Simulation summary

- AgMnI4 [No. 5]: PBEsol+DMFT (remark: not the ground state) maximum long-time d-shell magnetic moment in the paramagnetic phase 4.486 Bohr magnetons, maximum instantaneous local moment of a d shell 4.555 Bohr magnetons